Computed values

According to r²SCAN, Y3W2N6 in I4/mmm has a states at the Fermi level of 0.21 per eV per atom. According to r2SCAN+rVV10, monoclinic Ca6As2PN in P2_1/c has a mean electron effective mass of 0.40 m_e.